First-principles data

* AgInZrTe3 (P21/m): r²SCAN+rVV10 average Bader volume of Ag 20.2 Å3, average Bader volume of In 27.7 Å3, average Bader volume of Zr 15.3 Å3, average Bader volume of Te 37.2 Å3
* Fe3Co4Pt (P4/mmm): DFT-r2SCAN average Bader volume of Fe 10.7 Å3, average Bader volume of Co 11.2 Å3, average Bader volume of Pt 18.1 Å3
* AuPaBr6 (P-1): r²SCAN+rVV10 average Bader volume of Au 27.0 Å3, average Bader volume of Pa 18.8 Å3, average Bader volume of Br 36.2 Å3
* HfZrNiCu (Amm2): DFT-r2SCAN average Bader volume of Hf 15.3 Å3, average Bader volume of Zr 15.0 Å3, average Bader volume of Ni 18.5 Å3, average Bader volume of Cu 18.1 Å3
* Ti3CoPt (P21/m): DFT-r2SCAN average Bader volume of Ti 10.9 Å3, average Bader volume of Co 16.4 Å3, average Bader volume of Pt 26.0 Å3
* ZrPdPtAu (I-4m2): DFT-r2SCAN average Bader volume of Zr 12.3 Å3, average Bader volume of Pd 16.5 Å3, average Bader volume of Pt 19.6 Å3, average Bader volume of Au 18.8 Å3
* Pd7Sb3 (C2/m): DFT-r2SCAN average Bader volume of Pd 16.8 Å3, average Bader volume of Sb 17.7 Å3
* BaSr4Ir (C2/m): DFT-r2SCAN average Bader volume of Ba 62.5 Å3, average Bader volume of Sr 43.1 Å3, average Bader volume of Ir 51.0 Å3
* SbTe3O8 (Ia-3): DFT-r2SCAN average Bader volume of Sb 11.3 Å3, average Bader volume of Te 18.5 Å3, average Bader volume of O 14.8 Å3
* Sc5CoNi4 (P4/mmm): DFT-r2SCAN average Bader volume of Sc 10.8 Å3, average Bader volume of Co 20.3 Å3, average Bader volume of Ni 20.4 Å3
* IrBr3 (C2/m): r²SCAN+rVV10 average Bader volume of Ir 16.3 Å3, average Bader volume of Br 29.5 Å3
* LiGaV4O8 (I-4): r²SCAN+U average Bader volume of Li 3.0 Å3, average Bader volume of Ga 9.1 Å3, average Bader volume of V 7.8 Å3, average Bader volume of O 12.7 Å3
* C12H15ClN2O2S (P-1): r²SCAN+rVV10 average Bader volume of C 8.9 Å3, average Bader volume of H 5.7 Å3, average Bader volume of O 17.1 Å3, average Bader volume of N 14.1 Å3, average Bader volume of S 24.5 Å3, average Bader volume of Cl 29.4 Å3
* Cr3Co2Ga2 (R3m): DFT-r2SCAN average Bader volume of Cr 11.7 Å3, average Bader volume of Co 12.8 Å3, average Bader volume of Ga 13.2 Å3
* Co5PdSe8 (F-43m): DFT-r2SCAN average Bader volume of Co 11.1 Å3, average Bader volume of Pd 20.9 Å3, average Bader volume of Se 21.8 Å3
* AcSbO2Se (Cmcm): DFT-r2SCAN average Bader volume of Ac 22.3 Å3, average Bader volume of Sb 17.9 Å3, average Bader volume of O 13.4 Å3, average Bader volume of Se 32.1 Å3
* Pd5PtZn4 (P4/mmm): DFT-r2SCAN average Bader volume of Pd 16.0 Å3, average Bader volume of Pt 17.3 Å3, average Bader volume of Zn 11.0 Å3
* SrSn4Se8 (R-3m): r²SCAN+rVV10 average Bader volume of Sr 20.7 Å3, average Bader volume of Sn 17.9 Å3, average Bader volume of Se 36.6 Å3
* TlBa2YO5 (Cmc21): DFT-r2SCAN average Bader volume of Tl 17.9 Å3, average Bader volume of Ba 23.0 Å3, average Bader volume of Y 12.8 Å3, average Bader volume of O 15.2 Å3
* Y8Au3Te4Se (R-3m): r²SCAN+rVV10 average Bader volume of Y 16.4 Å3, average Bader volume of Au 37.3 Å3, average Bader volume of Te 39.9 Å3, average Bader volume of Se 33.0 Å3
* AlTa2O6 (P42/mnm): DFT-r2SCAN average Bader volume of Al 3.2 Å3, average Bader volume of Ta 9.6 Å3, average Bader volume of O 12.3 Å3
* HfFeAl2 (Pnma): DFT-r2SCAN average Bader volume of Hf 15.7 Å3, average Bader volume of Fe 25.2 Å3, average Bader volume of Al 11.2 Å3
* Mg3MnO2(BO3)2 (C2/m): r²SCAN+U average Bader volume of Mg 4.6 Å3, average Bader volume of Mn 7.0 Å3, average Bader volume of B 1.5 Å3, average Bader volume of O 13.4 Å3
* Hg3PuO2F6 (Cmmm): r²SCAN+rVV10 average Bader volume of Hg 20.5 Å3, average Bader volume of Pu 15.1 Å3, average Bader volume of O 13.6 Å3, average Bader volume of F 13.1 Å3